Simulation summary

r²SCAN run on Ca4SbAsO (space group I4mm) finished: mean longitudinal polar phonon = 32 meV
PBEsol run on MgBeCd2Te4 (space group Cm) finished: transverse speed of sound in a polycrystal = 1.777 km/s, elastic Debye temperature = 189.7 K
r²SCAN run on Al1 Y5 Zn2 (space group No. 140) finished: mean Bader basin volume (Y) = 20.3 Å³, mean Bader basin volume (Zn) = 31.6 Å³, mean Bader basin volume (Al) = 42.0 Å³
r²SCAN run on B2 Ga1 Mn2 (space group No. 65) finished: density = 6.72 g/cm³, cohesive energy = 4.62 eV/atom, states at Fermi level = 0.294 per eV per atom
r²SCAN run on As3 Cs1 O8 (space group No. 15) finished: distance to the next valence band = 0.23 eV
r²SCAN run on AgIn2SbTe2 (space group I-4m2) finished: density = 5.73 g/cm³, energy above competing phases = 8 meV/atom, cohesive energy = 2.78 eV/atom
r2SCAN+rVV10 shifted to the HSE06 gap run on C3H15Cl3MnNO3P (space group P21) finished: refractive index at long wavelengths = 1.63, electronic permittivity = 2.65, refractive index at 589 nm = 1.64, birefringence at long wavelengths = 0.016, birefringence at 589 nm = 0.016, Abbe number = 58
r2SCAN+U shifted to the HSE06 gap run on Ba5 Cr3 O13 (space group No. 4) finished: refractive index at 589 nm (at 26° from a) = 1.69, refractive index at 589 nm (along b) = 1.91, refractive index at 589 nm (at 56° from c) = 1.99
PBEsol run on ordered K₀.₅Na₀.₅TlI₂ (space group No. 10), under uniaxial strain of -3% in the [100] direction finished: lowest optical phonon at the zone centre (negative if imaginary) = 19.19 cm⁻¹, mean electronic relative permittivity = 4.413, long-wavelength refractive index (mean over directions) = 2.101
r2SCAN+U run on Ba3 O9 Ti2 V1 (space group No. 12) finished: volume = 13 Å³/atom
r²SCAN run on Fe5Sn (space group P-3m1) finished: volume = 13 Å³/atom
r2SCAN with HSE06 band edges run on CaIrO3-type MgGeO₃, Cr substitutional on Mg, growth conditions giving the lowest defect formation energy (remark: further charges may be stable) finished: formation energy with Fermi level at valence band top (charge +4) = -3.87 eV, formation energy with Fermi level at valence band top (charge +3) = -3.92 eV, formation energy with Fermi level at valence band top (charge +2) = -3.44 eV, formation energy with Fermi level at valence band top (charge +1) = -2.46 eV, formation energy with Fermi level at valence band top (charge 0) = 1.49 eV
r2SCAN+rVV10 run on SrHfO₃(010)/WC(101̄0) junction (remark: an idealized interface; this method failed its lab check) finished: inverse interface capacitance with relaxed ions = -0.6 m²/F, added equivalent oxide thickness with relaxed ions = -0.2 Å
LDA run on YRh4Ge6 (space group I-42m) finished: volume = 17 Å³/atom
r²SCAN run on Sc4Rh7Sn6 (space group Im-3m) finished: unscreened plasma energy of free electrons = 2.82 eV, lowest plasmon = 15.14 eV, sunlight absorbed by an opaque piece = 46 %, daylight through a 10 nm film = 20 %, mean interband ε2 from 800 to 2500 nm = 24
r²SCAN run on Cd1 Mg1 O3 Zn1 (space group No. 156), under uniaxial strain of +1.5% in the [11̄00] direction finished: energy relative to the unstrained cell = 0.858 meV/atom, uniaxial stress, positive in tension = 1.431 GPa